Within GAM, Sc3HgGa2 (space group P4/mmm) is found to have a cell volume of 121.1 Å³ and a number of formula units Z of 1.
monoclinic Ag₄SiCO₆ (space group C2, monoclinic) was studied in PBE, where its unit-cell volume equals 389.9 Å³ and its number of formula units Z equals 2.